DFT results

## PdCu2Sn4 (C2/m)
r2SCAN results
mean distance between the palladium site and the 8 closest atoms: 2.751 angstrom